Simulation summary

Formula & Space group & Functional & Result \\
\hline
Br & I4/mmm & r²SCAN+rVV10 & unit cell volume (2 atoms) 55.97 Å³ \\
Cd3 Hg1 Se2 Te2 & R3m, rhombohedral & Stillinger-Weber (force field) & unit cell volume (hexagonal axes) 736.8 Å³; number of formula units Z 3 \\
Mg3 S1 Te2 & Imm2, orthorhombic & r²SCAN+rVV10 & volume of the conventional unit cell (Z = 2) 351.6 Å³ \\
PbGeSi4N8 & I-4 & GFN1-xTB (tight binding) & unit cell volume (Z = 2) 326.2 Å³ \\
F5 Ti1 Tl1 & I2₁2₁2₁, orthorhombic & r²SCAN+U & unit cell volume (28 atoms) 455.8 Å³ \\
Sr3AlO & Pm-3m & DFT-r2SCAN & volume of the unit cell 137.9 Å³; number of atoms in the cell 5 \\
Ti2 Y1 Zn9 & R-3m, rhombohedral & DFT-r2SCAN & cell volume V (hexagonal axes, 36 atoms) 561.6 Å³ \\
KO2Cl & Cmcm & SevenNet-0 (machine-learned potential) & cell volume V 310.7 Å³; number of formula units Z 4 \\
V₂GeC MAX phase & - & BLYP & unit cell volume 99.84 Å³; number of formula units Z 2; volume per atom 12.48 Å³ \\
KRb2Cu3As2 & R-3m & N12 & cell volume (hexagonal axes, Z = 3) 625.7 Å³ \\
Cu2ZnIn2Se5 & Cm & optPBE-vdW & unit cell volume 510.5 Å³; number of formula units Z 2 \\
Si3F10 & C2 & DFT-HSE06 & cell volume V (Z = 8) 2033 Å³ \\
strontium nitride hydride & R-3m, rhombohedral & DFT-PBEsol & conventional cell volume (hexagonal axes, Z = 3) 231.2 Å³; volume per atom 19.27 Å³ \\
C1 Mg1 Mn3 & P4mm, tetragonal & DFT-r2SCAN & unit cell volume 66.95 Å³; number of atoms in the cell 5; volume per atom 13.39 Å³ \\
NbC & P-6m2 & PET-MAD-S 1.6 (machine-learned potential) & cell volume V 23.32 Å³; number of formula units Z 1 \\
Al1 N3 Sc1 Y1 & Imm2, orthorhombic & MACE-MPA-0 (machine-learned potential) & unit-cell volume 140.6 Å³; number of atoms in the cell 12 \\
Ag1 Hf1 Sc4 & P4/mmm, tetragonal & DFT-r2SCAN & unit cell volume 137.4 Å³; number of atoms in the cell 6; volume per atom 22.90 Å³ \\
In2 La1 Pd4 & I4/mmm, tetragonal & vdW-DF2 & volume of the conventional unit cell (14 atoms) 305.2 Å³ \\
I4 Mg1 Zr1 & P3m1, trigonal & DFT-r2SCAN & unit cell volume 204.8 Å³; number of atoms in the cell 6 \\
Al7 Co1 Cu6 & P2/m, monoclinic & DFT-r2SCAN & unit cell volume 176.8 Å³; number of atoms in the cell 14; volume per atom 12.63 Å³ \\
Bi1 Hf4 In1 & Cmmm, orthorhombic & DFT-PBEsol & unit cell volume (12 atoms) 259.9 Å³ \\
Cu3 La1 Y1 & Cmcm, orthorhombic & DFT-r2SCAN & conventional cell volume (20 atoms) 421.2 Å³ \\
As1 Li1 Sr1 & P-6m2, hexagonal & r²SCAN+rVV10 & volume of the conventional unit cell (3 atoms) 71.55 Å³ \\
Cd1 Pb3 S4 & R-3m, rhombohedral & PET-OMAD-S (machine-learned potential) & conventional cell volume (hexagonal axes) 578.0 Å³; number of formula units Z 3; volume per atom 24.08 Å³ \\